Computed values

optPBE-vdW run on monoclinic C6H21GaN3P (space group Cc) finished: unit cell volume = 1188 Å³, number of atoms in the cell = 128
rev-vdW-DF2 run on trigonal Al2 Cd2 Te5 (space group P-3m1) finished: unit cell volume (9 atoms) = 279.6 Å³
PET-OMAD-S (machine-learned potential) run on tetragonal Al3 Cu1 Pt2 (space group P4/mmm) finished: unit cell volume = 83.60 Å³, number of formula units Z = 1, volume per atom = 13.93 Å³
DFT (PBEsol) run on In2S2Te (space group I41md) finished: unit cell volume = 622.0 Å³, number of formula units Z = 4
HISS run on tetragonal C2 Ge1 Si2 Sn1 (space group I-4m2) finished: unit cell volume = 181.2 Å³, number of atoms in the cell = 12, volume per atom = 15.10 Å³
hybrid DFT (HSE06) run on LaNiSi (space group I41md) finished: unit cell volume (Z = 4) = 243.8 Å³
PET-OMat-S (machine-learned potential) run on orthorhombic Br2 Cs2 I2 Pt1 (space group Pmm2) finished: unit cell volume (Z = 1) = 345.0 Å³, volume per atom = 49.28 Å³
r²SCAN+rVV10 run on hexagonal Cs1 Ni27 Sn9 Te18 (space group P-6m2) finished: unit cell volume = 1322 Å³, number of atoms in the cell = 55
PBE+D2 run on h-BN (space group P63/mmc) finished: unit cell volume = 33.86 Å³, number of formula units Z = 2
DFT (r2SCAN) run on orthorhombic Mg3 Rh13 (space group Amm2) finished: unit cell volume = 453.4 Å³, number of atoms in the cell = 32
PET-OMat-S (machine-learned potential) run on orthorhombic Au4 Cu3 Fe1 (space group Pmmm) finished: unit cell volume = 120.3 Å³, number of formula units Z = 1, volume per atom = 15.03 Å³
PET-OMat-S (machine-learned potential) run on tetragonal V7 W1 (space group I4/mmm) finished: unit cell volume = 220.5 Å³, number of formula units Z = 2
DFT (PBE) run on chalcopyrite LiInTe2 (space group I-42d) finished: unit cell volume (Z = 4) = 545.3 Å³
GAM run on Ba2SrMg2Bi4 (space group C2/m) (remark: doubtful: it relaxed to a cell whose proportions differ from the given one's by over 8%) finished: unit cell volume (18 atoms) = 665.9 Å³
r²SCAN+U run on monoclinic O5 Sc1 W1 (space group C2/c) finished: unit cell volume = 455.6 Å³, number of formula units Z = 4
PET-OMat-S (machine-learned potential) run on orthorhombic Fe1 Ni1 Pd1 Pt1 (space group Pmmm) finished: unit cell volume = 54.36 Å³, number of atoms in the cell = 4, volume per atom = 13.59 Å³